First-principles data

V₃PtB₄ (vanadium platinum boride) (space group Pmmm, no. 47), -3% biaxial strain in the (001) plane by PBEsol+DMFT → maximum long-time d-shell magnetic moment in the paramagnetic phase 0.260 μB, max. instantaneous d moment 1.811 μB, quasiparticle mass enhancement 1.204
Ni₂ZnAl₂ intermetallic (space group P3̄m1, no. 164) by PBEsol+DMFT → maximum long-time d-shell magnetic moment in the paramagnetic phase 0.026 μB, max. instantaneous d moment 0.931 μB, quasiparticle mass enhancement 1.125
Cs₂KRhF₆ (cesium potassium rhodium fluoride) (space group Fm3̄m, no. 225) by PBEsol+DMFT → maximum long-time d-shell magnetic moment in the paramagnetic phase 0.021 μB, max. instantaneous d moment 0.791 μB
SrFeN₂ (strontium iron nitride) (space group Cmce, no. 64), +0.75% biaxial strain in the (100) plane by PBEsol+DMFT → maximum long-time d-shell magnetic moment in the paramagnetic phase 0.640 μB, max. instantaneous d moment 1.975 μB, quasiparticle mass enhancement 1.616
TiAl₅ intermetallic (space group C2/m, no. 12), (010)-oriented surface, 12.8 Å film by PBEsol+DMFT → maximum long-time d-shell magnetic moment in the paramagnetic phase 0.255 μB, max. instantaneous d moment 1.686 μB, quasiparticle mass enhancement 1.149
ScMnRh₂ intermetallic (space group P4/mmm, no. 123) by PBEsol+DMFT → maximum long-time d-shell magnetic moment in the paramagnetic phase 3.941 μB, max. instantaneous d moment 4.047 μB
VWB2 (space group Amm2) by PBEsol+DMFT → maximum long-time d-shell magnetic moment in the paramagnetic phase 0.108 μB, max. instantaneous d moment 1.751 μB, quasiparticle mass enhancement 1.122
FeCo₂Sb (iron cobalt antimonide) (space group I4/mmm, no. 139), -1.5% biaxial strain in the (001) plane, other dimensions held by PBEsol+DMFT → maximum long-time d-shell magnetic moment in the paramagnetic phase 2.315 μB, max. instantaneous d moment 2.564 μB
CoAl2SO8 (space group Cmmm) by PBEsol+DMFT → maximum long-time d-shell magnetic moment in the paramagnetic phase 0.962 μB, max. instantaneous d moment 1.512 μB
Ir₃RuCu₂ intermetallic (space group P4mm, no. 99), on the lattice of Ir3NiCu2 by PBEsol+DMFT → maximum long-time d-shell magnetic moment in the paramagnetic phase 0.094 μB, max. instantaneous d moment 1.570 μB, quasiparticle mass enhancement 1.040
MnCo2Sn (space group Fm-3m), As substituting for Co, 1 in 16 by PBEsol+DMFT → maximum long-time d-shell magnetic moment in the paramagnetic phase 3.597 μB, max. instantaneous d moment 3.739 μB
BaMn2Bi2 (space group I4/mmm), (100) surface, 6.8 Å film by PBEsol+DMFT (remark: not the ground state) → maximum long-time d-shell magnetic moment in the paramagnetic phase 3.446 μB, max. instantaneous d moment 3.600 μB